VNb7N12 [Pm] / r²SCAN / highest magnetic moment on any atom 0.82 μ_B / magnetization 0.00 T / magnitude of the spin polarization at the Fermi level 0.00 % / min(E_non-FM) − E_FM -46 meV per magnetic atom
YNiTiS5 [Cm] / r2SCAN+rVV10 / calculated density 3.81 g/cm^3 / formation energy ΔE_cp relative to the most competing phases 101 meV per atom / cohesive energy 5.07 eV atom⁻¹ / density of states at the Fermi level 0.19 per eV per atom